Simulation summary

## Ba(OH)2·H2O in Pmc21
r2SCAN+rVV10 and r2SCAN results
highest electromechanical coupling k² in the thickness-shear mode: 3.7 %
maximum effective transverse piezoelectric stress constant of a clamped thin film: 0.29 C m⁻²
maximum energy harvesting figure of merit: 1.3 GPa

## ordered Hg0.5Zn0.5Se in Pmn21, mobile electrons
r2SCAN + SOC results
remark: The undoped crystal's own electrons and holes change the coefficient by 10 μV/K or more up to 10¹⁸ per cm³ at 600 K and up to 10¹⁸ at 900 K, and the second set's often at heavier doping and lower temperature too. Those values hang on the gap, and on giving electrons and holes the same relaxation time. r2SCAN usually makes a gap too narrow. HSE06 gives these bands a gap of 0.81 eV
S at carrier concentration 1e+18 cm⁻³ and T = 300 K: -146 μV K⁻¹
S at carrier concentration 1e+19 cm⁻³ and T = 300 K: -48 μV K⁻¹

## BaAgAuSiTe4 in C2
HSE06 + SOC results
intrinsic conductivity normalised by the relaxation time τ at 300 K: 0.00026 ×10¹⁸ per Ω m s
intrinsic conductivity normalised by the relaxation time τ at 600 K: 0.050 ×10¹⁸ per Ω m s
intrinsic conductivity normalised by the relaxation time τ at 900 K: 0.35 ×10¹⁸ per Ω m s

## Ag8Cu8Zn8Sn7WSe32 in I-4
r2SCAN+rVV10 results
remark: the magnetic order is undecided
maximum local magnetic moment: 1.06 Bohr magnetons
μ0M: 0.01 T
energy advantage of parallel spin alignment over the best alternative arrangement: 0.0 meV per magnetic atom

## Ag1 In2 P1 Se2 in I-4m2
r2SCAN+rVV10 results
E_f: -0.44 eV atom⁻¹

## Cl6 Mg1 Rb2 Zn1 in R-3m
r2SCAN+rVV10 results
4p orbital population per Rb atom (occupied states): 6.0
centre of gravity of the occupied Rb 4p states with respect to the top of the valence band: -8.57 eV
3d orbital population per Zn atom (occupied states): 10
centre of gravity of the occupied Zn 3d states with respect to the top of the valence band: -5.02 eV
3p orbital population per Cl atom (occupied states): 5.7
centre of gravity of the occupied Cl 3p states with respect to the top of the valence band: -1.39 eV

## FeBi3 in Pnma, (100) surface
r2SCAN+rVV10 results
work function: 3.95 eV

## Al1 K3 Sc2 Se6 in C2/m
r2SCAN+rVV10 results
calculated electronic band gap: 1.68 eV

## Be1 Sb2 Si1 in I-42d
r2SCAN+rVV10 shifted to the HSE06 gap results
refractive index for 589 nm light polarised normal to the c axis: 4.16
refractive index at 589 nm for light polarized along c: 4.10

## Pd2Si3 in P63/mmc, -1.2% uniaxial strain along [0001]
PET-OMat-S (machine-learned potential) results
atomic volume: 16.1 Å^3/atom

## N4 Ta1 Tb1 Ti1 in Pnma
DFT-r2SCAN results
ρ_calc: 9.14 g/cm^3
decomposition energy (negative if stable): -1 meV/atom

## Cr1 Fe5 Ir2 N2 in I4/mmm
DFT-PBEsol results
remark: doubtful
atomic volume: 10.6 Å^3/atom

## Nb2 O6 Sc1 in P42/mnm
DFT-r2SCAN results
maximum local magnetic moment: 0.19 Bohr magnetons
μ0M: 0.00 T
absolute spin polarisation at the Fermi level: 0.00 %
energy advantage of parallel spin alignment over the best alternative arrangement: -12 meV per magnetic atom

## Ti3O5F in P-1
r2SCAN+U results
depth of the other spin channel's band edge below the valence band maximum: 2.22 eV
onset of opposite-spin states above the bottom of the conduction band: 0.06 eV

## Cs2NiTe2 in Cmmm, temperature: 600, bands: hse06, doping: 21
r2SCAN's bands fitted to HSE06's (with spin-orbit coupling) results
bandgap of the input band structure (HSE06 with spin-orbit coupling, negative if the bands overlap): 1.40 eV

## Ba2 Cr2 Cs1 F11 in I4/mmm
r2SCAN+U results
B/G: 2.52
vl: 3.89 km s⁻¹
S-wave velocity VS: 1.98 km s⁻¹
average sound velocity: 2.22 km s⁻¹
characteristic Debye temperature Θ: 256 K
amorphous limit of the lattice thermal conductivity: 0.65 W/(m·K)

## Ca2AgN in Cmcm, (001) surface, 7.3 Å film
DFT-r2SCAN results
work function: 2.57 eV

## Ge1 O4 Ti1 in Cmmm, temperature: 300
DFT-r2SCAN results
maximum directional lattice thermal conductivity at 300 K from the Boltzmann transport equation with r2SCAN: 28.48 W/(m·K)
κL (avg., isotopically pure, 300 K, r2SCAN-BTE): 19.85 W/(m·K)
Γ_4ph/Γ_total of heat-carrying phonons at 300 K (r2SCAN, BTE): 7.4 %
thermal-conductivity-weighted median phonon mean free path at 300 K from r2SCAN BTE calculations: 24.8 nm
a-axis lattice thermal conductivity at 300 K (r2SCAN, phonon BTE): 13.74 W/(m·K)
lattice thermal conductivity along the b axis at 300 K (BTE, r2SCAN): 16.40 W/(m·K)

## Co2 Ge1 S4 in I-42m
TASK results
net magnetic moment μ: 0.00 μ_B/atom

## Ag2 Au6 Ca1 Sr3 in F222
DFT-r2SCAN results
longest Ca–X distance (X = first-shell neighbor): 3.344 Å

## KNaC2 in Pnma, (010) surface, 8.2 Å film
SCAN+rVV10 results
remark: doubtful: it includes the strain energy of another functional's geometry
surface energy σ: 0.55 J m⁻²

## Ag5BiSeS3 in P4/mbm
r2SCAN+rVV10 results
net magnetic moment μ: 0.00 μ_B/atom

## Y4Bi2S9 in P-3c1
r2SCAN+rVV10 results
B/G: 2.93
vl: 4.84 km s⁻¹
S-wave velocity VS: 2.34 km s⁻¹
average sound velocity: 2.63 km s⁻¹
characteristic Debye temperature Θ: 265 K
amorphous limit of the lattice thermal conductivity: 0.61 W/(m·K)

## antifluorite lithium oxide, +0.8% uniaxial strain parallel to [110]
HSE06+BSE results
binding energy of the first direct exciton: 0.970 eV
lowest optically allowed excitonic transition energy: 6.105 eV
refractive index at 589 nm including excitonic effects: 1.834
expt.: unstrained Li2O (antifluorite (C1), Fm-3m): refractive index 1.644 (at 589 nm)